First-principles data

When monoclinic V₂Rh [C2/m] is calculated with PBEsol, the electronic density of states near the Fermi level (within about 0.4 eV) is 1.050 states/eV per atom, the Voigt–Reuss–Hill shear modulus is 81.81 GPa, the E_Hill is 219.5 GPa, the Poisson's ratio from the Hill-averaged bulk and shear moduli is 0.342, the isotropic aggregate VP is 6.274 km/s and the shear sound speed (polycrystalline) is 3.077 km/s.

We ran r²SCAN on orthorhombic NaGa(TeO₃)₂ [Pbca] and found that its energy above hull (E_hull) is 0.0 meV atom⁻¹, its cohesive energy is 4.06 eV atom⁻¹, its mass density is 5.44 g/cm3 and its formation energy with SOC is -1.498 eV atom⁻¹.

We ran r²SCAN on tetragonal Ba₂SrSc₂O₆ [I4/mmm] (absolute temperature 300 K) and found that its intragranular κ_lat along the a axis (grain size 100 nm) is 3.9 W/mK, its grain-interior phonon thermal conductivity parallel to b at 100 nm grain size is 3.9 W/mK and its c-axis κph within one 100 nm crystallite is 1.7 W/mK.

When NaPb2AcS4 [I4/mmm] is calculated with r²SCAN, the r2SCAN Eg w/o SOC is 1.15 eV.

When orthorhombic In₂SnI₂Cl₂ [Immm] is calculated with r²SCAN+rVV10, the volume is 33.8 Å3/atom.

When HP3-SiS₂ is calculated with mTASK, the theoretical VBM–CBM gap is 4.74 eV.

We ran SOGGA on tetragonal NiBi₂O₆ [P4₂/mnm] (remark: doubtful) and found that its largest local magnetic moment (spin contribution) is 0.816 μ_B.

When cubic ScTc₂ [Fd3̄m] is calculated with r²SCAN, the volume is 16.8 Å3/atom.

We ran r²SCAN+rVV10 with HSE06 band edges on Cl incorporated on the Se sublattice (Cl_Se) in monoclinic Sb₄(P₂Se₆)₃ [P2₁/c] (at (0.16, 0.65, 0.11), Wyckoff 4e, for the growth condition that minimizes the defect's E_f) (remark: further charges may be stable) and found that its defect formation energy ΔHD,q (q = +1, EF = EV) is -0.45 eV and its defect formation energy ΔHD,q (q = -1, EF = EV) is 2.12 eV.

We ran r²SCAN+rVV10 on a monoclinic C₁₀H₁₂MnN₂O₆(010) slab [C2/c] (2 H (out of O₂H₂) termination above 2 O (out of O₂H₂) and 2 H) and found that its γ_surf is 0.35 J m-2.

When orthorhombic Y₃AsSe₂ [Immm] is calculated with r²SCAN, the fraction of daylight transmitted by a 10-nm-thick film is 83 %, the hyperbolic spectral bandwidth Δ(ħω) is 0.00 eV and the ⟨ε2^inter⟩ (800–2500 nm) is 5.2.

We ran r²SCAN on SrSi7N10 [Pc] and found that its rate of change of the top mode's frequency with pressure is 6.6 cm-1/GPa, its Grüneisen parameter of the highest-frequency mode is 0.90, its minimum mode Grüneisen parameter γ_min (ω ≥ 50 cm-1) is -1.5 and its bulk modulus of elasticity is 164 GPa.

When a monoclinic In₂Se₅(112̄) slab [C2/m] (Se termination above In, from the bulk band edges) is calculated with HSE06, the surface electron affinity χ is 4.27 eV.

When the (110) surface of K2LiInAs2 [Cmce] (14.8 Å film) is calculated with r²SCAN, the theoretical minimum direct energy gap is 1.063 eV.

We ran r²SCAN on monoclinic CrFe₃P₄ [Pm] and found that its unscreened plasma frequency is 1.74 eV, its square root of the mean-square Fermi velocity is 1.88 ×10⁵ m/s, its product of resistivity and mean free path is 33.8 ×10⁻¹⁶ Ω m², its minimum plasma frequency is 1.61 eV, its max. plasma freq. is 1.90 eV and its ρ0λ along the best axis is 27.8 ×10⁻¹⁶ Ω m².

When SrAsF5 [Pbcm] is calculated with r²SCAN, the average phonon frequency of the Sr atoms is 131 cm⁻¹, the average phonon frequency of the As atoms is 222 cm⁻¹ and the average phonon frequency of the F atoms is 268 cm⁻¹.

When triclinic CsMnS₃ [P1̄] (absolute temperature 300 K) is calculated with r²SCAN+rVV10 (remark: metallic, and in good metals electrons carry most of the heat; the lattice part leaves out scattering by electrons, so may be too high), the a-axis lattice thermal conductivity is 1.1 W/mK, the b-axis lattice thermal conductivity is 0.67 W/mK and the phonon thermal conductivity parallel to c is 0.47 W/mK.

When the (001) surface of CaPtSb [Pnma] (ending in Ca over PtSb) is calculated with r²SCAN, the E_vac − EF is 2.91 eV.

We ran r²SCAN on a monoclinic BaZr₂F₁₀(010) slab [C2/c] (2 F termination above BaF₂) and found that its theoretical surface gap is 6.61 eV.

We ran r²SCAN on monoclinic ZnGeN₂ [P2₁/c] and found that its hole effective mass along [101̄] is 1.1 m₀, its b-axis hole effective mass is 2.0 m₀ and its hole effective mass along [101] is 3.0 m₀.

When cubic WMoIrAl [F4̄3m] is calculated with r²SCAN, the volume is 14.8 Å3/atom.

We ran PBEsol on Ba2NiAuAs2 [P-6m2] and found that its minimum optical phonon frequency ω_min at the Γ point (imaginary modes negative) is 53.51 cm⁻¹, its phonon contribution to the basal-plane electrical resistivity at 300 K is 19.67 micro-ohm cm, its electron-phonon interaction constant lambda is 0.228 and its electronic mean free path at T = 300 K is 11.90 nm.

We ran r²SCAN+rVV10 on P6322 Ni3N(10-11) on F-43m AlSb(110) (remark: this method failed a lab check: work of separation) and found that its work of separation per unit area is 2.83 J m-2.

We ran r²SCAN on cubic TiRhZn₂ [F4̄3m] and found that its imaginary part of the dielectric constant due to interband transitions at 3 eV is 11 and its imaginary part of the dielectric constant due to interband transitions at 5 eV is 8.3.

We ran r²SCAN on tetragonal Pd₂CuBi [P4/mmm] and found that its ⟨q_Bader⟩(Pd) is -0.33 e, its ⟨q_Bader⟩(Cu) is 0.21 e and its ⟨q_Bader⟩(Bi) is 0.44 e.

When electrons in the conduction band of monoclinic GaAl₇N₈ [Cm] is calculated with HSE06 + spin-orbit coupling, the Seebeck coefficient α for a doping density of 1e+18/cm³ at 900 K is -482 μV/K, the Seebeck coefficient α for a doping density of 1e+19/cm³ at 900 K is -287 μV/K and the Seebeck coefficient α for a doping density of 1e+20/cm³ at 900 K is -117 μV/K.

We ran r²SCAN on tetragonal LaPt₂B₂C [I4/mmm] and found that its density of states at the Fermi energy including spin-orbit interaction is 0.33 per eV per atom and its atomization energy per atom with SOC is 6.40 eV atom⁻¹.

We ran r²SCAN on cubic Ta₄Fe₇Si₆ [Im3̄m] and found that its Ta 5d contribution to N(EF) in states per eV per Ta atom is 0.26, its Fe 3d contribution to N(EF) in states per eV per Fe atom is 0.42 and its Si 3p contribution to N(EF) in states per eV per Si atom is 0.071.

When monoclinic Au₂Pd₂In [C2/m] is calculated with PBEsol, the minimum optical phonon frequency ω_min at the Γ point (imaginary modes negative) is 87.68 cm⁻¹, the electron-phonon interaction constant lambda is 0.211 and the electronic mean free path at T = 300 K is 20.16 nm.

We ran r²SCAN on Pd2Pt3Ga8 [Cmmm] and found that its 450 nm reflectance is 50 %, its 550 nm reflectance is 57 %, its 633 nm reflectance is 63 % and its 650 nm reflectance is 64 %.

We ran r²SCAN+rVV10 on the cubic YbHg(110)/cubic ZnS(110) interface (remark: this method failed a lab check: work of separation) and found that its work of separation per unit area is 1.54 J m-2.

When hexagonal LaRhTl [P6̄2m] is calculated with r²SCAN, the ħω_p (intraband, unscreened) is 3.20 eV, the lowest of the three principal unscreened plasma energies is 2.78 eV, the lowest volume plasmon energy Ep is 10.01 eV, the solar absorptance of an opaque sample is 43 %, the fraction of daylight transmitted by a 10-nm-thick film is 23 % and the hyperbolic spectral bandwidth Δ(ħω) is 0.00 eV.